DFT results

CuNbTe2 [P63mc] by rev-vdW-DF2 => net moment 0.0 μB per atom
tetragonal In₄GeBi₂Te [I4̄2m, no. 121] by r²SCAN => net moment 0.0 μB per atom
CuCd2V2O8 [P-1] by r²SCAN => net moment 0.0 μB per atom
tetragonal Co₄Ce₂GeP₃ [P4̄m2, no. 115] by r²SCAN => net moment 0.1 μB per atom
monoclinic CuNi₂P₂O₈ [P2₁/c, no. 14] by r2SCAN+U => net moment 0.2 μB per atom
tetragonal SnFeCu₂S₄ [I4̄2m, no. 121], (100) surface, 5.4 Å slab by PBEsol (remark: not the ground state) => net moment 0.5 μB per atom